Computed values

MnRuRh6 (space group P4/mmm); DFT (r2SCAN); worst-axis resistivity scaling figure of merit ρ0 × λ: 9.22 ×10⁻¹⁶ Ω m²
SrBeGeO4 (space group I-4); DFT (r2SCAN); electric field gradient Vzz at O: 8.61 ×10²¹ V/m²; quadrupole asymmetry parameter for oxygen: 0.12; abs(CQ) for O: 5.33 MHz; maximum oxygen nuclear quadrupole resonance (NQR) frequency: 1.59 MHz
AsSeCl (space group P3m1), -1.5% biaxial strain parallel to (0001); HSE06+D3; lowest ω_opt(Γ) (< 0 if imaginary): 98.63 cm-1
Hf2TiO6 (space group P4_2/mnm); GW (G0W0 from r2SCAN); calculated direct band gap: 4.65 eV; VBM quasiparticle weight Z: 0.75; Z_CBM: 0.74; calculated E_gap with SO coupling: 4.63 eV; calculated smallest same-k valence-to-conduction gap with SOC: 4.65 eV
HfZn2Ga (space group P4/mmm); DFT (r2SCAN); elastic constant C11: 211 GPa; elastic constant C12: 80.4 GPa; elastic constant C13: 71.1 GPa; elastic constant C33: 194 GPa; elastic constant C44: 83.4 GPa; elastic constant C66: 92.5 GPa
Ba2ScAlO5 (space group Cm); r2SCAN + spin-orbit coupling; valence-band spin-splitting energy: 0.00 meV; conduction-band spin splitting: 0.00 meV
Ba3SrS4 (space group P4/mmm), (001) surface, ending in SrS over BaS, from the bulk band edges; hybrid DFT (HSE06); valence band maximum below the vacuum level: 5.5 eV
K4OsO5 (space group C2), (010) surface; DFT (r2SCAN) (remark: may be polar); surface energy: 0.4 J/m^2